Q: What does MACE-MPA-0 (machine-learned potential) give for Zn2Ga2Al3 (space group C2/m)?
A: The mean atomic volume is 16.7 Å3/atom.

Task: estimate the r2SCAN result for Pb4Zr2Ta2O13 (space group P1).
Answer: mean atomic volume 14.8 Å3/atom

Task: estimate the r2SCAN+U result for Cr2VMoO6 (space group R3).
Answer: mean atomic volume 10.4 Å3/atom

Q: What does rVV10 give for ZnCu7 (space group Fm-3m)?
A: The mean atomic volume is 12.3 Å3/atom.